With r2SCAN with HSE06 band edges, we obtain for La3Ir on amorphous SiO2 (remark: a learned potential made the glass; doubtful) a hole Schottky barrier of 6.298 eV. Calculations on orthorhombic TbMnGe (space group Pnma) with DFT (r2SCAN) yield a principal EFG component Vzz at the Mn site of -1.80 ×10²¹ V/m², an EFG asymmetry parameter η at the Mn site of 0.77, an abs(CQ) for Mn of 14.3 MHz, a max. NQR freq. (Mn) of 3.94 MHz, a principal EFG component Vzz at the Ge site of 5.64 ×10²¹ V/m² and an EFG asymmetry parameter η at the Ge site of 0.21. Calculations on Cs2MoI3Br3 (space group P-3m1) (+2% biaxial strain in the (0001) plane) with rev-vdW-DF2 yield a magnetic moment of 0.2 μ_B/atom. With DFT (r2SCAN), we obtain for orthorhombic BaGd2O4 (space group Pnma) a percentage of the positive CTE contribution offset by negative-Grüneisen modes at room temperature (r2SCAN) of 0.00 % and a mean linear thermal expansion coefficient at room temperature within the full quasi-harmonic approximation (r2SCAN) of 10.6 ppm/°C. Calculations on monoclinic NaSbSe2 (space group C2/c) with r2SCAN+rVV10 yield a computed min. direct gap of 0.63 eV and a computed energy gap including spin-orbit interaction of 0.53 eV. In the lab, NaSbSe2 (Fm-3m) shows a band gap of 1.3 eV (298 K, approximate). Calculations on monoclinic IrSbP (space group P21/c) (under biaxial strain of +1.5% in the (001) plane) with r2SCAN+SOC yield a computed lowest direct band-gap energy E_dir of 0.992 eV. Calculations on cubic Cs3SbO3 (space group P213) with DFT (r2SCAN) (remark: signs depend on the cell's orientation) yield a SHG tensor component d14 of -0.21 pm/V. Calculations on monoclinic C17H14N4S (space group P21) with r2SCAN+rVV10 yield an E_above_hull of 225 meV atom⁻¹, a cohesive energy of the solid of 5.14 eV/atom and a crystal density of 1.43 g cm⁻³. With r2SCAN shifted to the HSE06 gap with spin–orbit coupling, we obtain for orthorhombic CsK2PbCl5 (space group Immm) a na(589 nm) of 1.88, a refractive index at 589 nm for light polarized along b of 1.74 and a refractive index nc at 589 nm of 1.77. With r2SCAN+U, we obtain for monoclinic MnVO4 (space group C2/m) a me* of 1.10 m_e. With r2SCAN with the coupling to phonons, we obtain for MgZr5In3 (space group P63/mcm) a Sommerfeld constant from r2SCAN with any spin-orbit coupling correction included of 23.73 mJ/(mol K²). Calculations on orthorhombic SrMnO(BO3) (space group Pnma) with r2SCAN+U yield a high-frequency edge of the phonon DOS of 1316 1/cm, a highest Γ-point LO phonon wavenumber of 1313 1/cm, an arithmetic mean of the phonon frequencies of 457 1/cm, a θD (from mean phonon frequency) of 877 K, a max. phononic bandgap width of 244 1/cm and a zero-point energy correction of 85.0 meV atom⁻¹.